We ran r2SCAN+rVV10 on I41md NbP(001) on Fm-3m ZrC(100) and found that its d_min (film–substrate) is 2.14 Å.

We ran r2SCAN+rVV10 on P3221 SiO2(10-10) on Fm-3m HfO2(110) and found that its d_min (film–substrate) is 1.62 Å.

We ran r2SCAN+rVV10 on Pr(0001)/trigonal La2O3(0001) and found that its d_min (film–substrate) is 2.37 Å and its interface dipole potential step ΔV is 1.31 eV.

We ran r2SCAN+rVV10 on Fm-3m ZrN(100) on P212121 Ag2SiO3(001) and found that its d_min (film–substrate) is 2.01 Å and its interface dipole potential step ΔV is -2.08 eV.

We ran r2SCAN+rVV10 on P63/mmc Hf(10-10) on Fm-3m CdO(100) and found that its d_min (film–substrate) is 1.97 Å and its interface dipole potential step ΔV is 0.53 eV.

We ran r2SCAN+rVV10 on ScAl3(110)/Th2N2Te(103) and found that its d_min (film–substrate) is 1.96 Å and its interface dipole potential step ΔV is 0.78 eV.

When NiSb(0001)/MnPS3(001) is calculated with r2SCAN+rVV10, the d_min (film–substrate) is 2.11 Å and the interface dipole potential step ΔV is -0.08 eV.

We ran r2SCAN+rVV10 on P-31c Ti3O(0001) on Fm-3m LaP(100) and found that its d_min (film–substrate) is 2.46 Å and its interface dipole potential step ΔV is 1.37 eV.

When TaSb2(001)/AlInN2(100) [wurtzite (11-20)], fit 2 is calculated with r2SCAN+rVV10, the d_min (film–substrate) is 1.88 Å and the interface dipole potential step ΔV is 0.269 eV.

When NiAl(110)/ThOTe(001) is calculated with r2SCAN+rVV10, the d_min (film–substrate) is 2.51 Å and the interface dipole potential step ΔV is 0.200 eV.

When Pm-3m HoMg(110) on Pnnm RuAs2(010) is calculated with r2SCAN+rVV10, the d_min (film–substrate) is 2.56 Å and the interface dipole potential step ΔV is -1.19 eV.

We ran r2SCAN+rVV10 on Pd(111)/ZnSnF6(01-12) and found that its d_min (film–substrate) is 2.47 Å and its interface dipole potential step ΔV is -0.715 eV.

When V3Sb(100)/MgO(100) is calculated with r2SCAN+rVV10, the d_min (film–substrate) is 2.04 Å and the interface dipole potential step ΔV is 1.19 eV.

When Pbcn Mo2C(101) on R-3m Sb2Te2Se(0001) is calculated with r2SCAN+rVV10, the d_min (film–substrate) is 2.70 Å and the interface dipole potential step ΔV is -0.67 eV.

When Fm-3m Cu(100) on Pm-3m RbGeI3(100) is calculated with r2SCAN+rVV10, the d_min (film–substrate) is 2.36 Å and the interface dipole potential step ΔV is -0.33 eV.

We ran r2SCAN+rVV10 on TaSi2(10-11)/Si2N2O(110) and found that its d_min (film–substrate) is 1.75 Å and its interface dipole potential step ΔV is -0.34 eV.

When Im-3m Nb(100) on Pnma Sr3SiO(010) is calculated with r2SCAN+rVV10, the d_min (film–substrate) is 2.15 Å and the interface dipole potential step ΔV is 1.80 eV.

We ran r2SCAN+rVV10 on PdTe(10-10)/Ca2SiO4(100) and found that its d_min (film–substrate) is 2.38 Å and its interface dipole potential step ΔV is 1.54 eV.

When AuSn(10-11)/Pt2Ge3(100) is calculated with r2SCAN+rVV10, the d_min (film–substrate) is 2.49 Å.

We ran r2SCAN+rVV10 on NiS(10-11)/ZnPtF6(11-20), fit 2 and found that its d_min (film–substrate) is 2.02 Å and its interface dipole potential step ΔV is -1.47 eV.

When LaCuOS(001)/Cu3NbSe4(100) is calculated with r2SCAN+rVV10, the d_min (film–substrate) is 2.23 Å.

We ran r2SCAN+rVV10 on Nb3Au(100)/Cs2S(100) and found that its d_min (film–substrate) is 2.46 Å and its interface dipole potential step ΔV is 4.17 eV.

We ran r2SCAN+rVV10 on Cu3Al(001)/KH(100) and found that its d_min (film–substrate) is 1.74 Å and its interface dipole potential step ΔV is 3.91 eV.

When TbTe(100)/HfS2(0001) is calculated with r2SCAN+rVV10, the d_min (film–substrate) is 2.66 Å and the interface dipole potential step ΔV is -1.94 eV.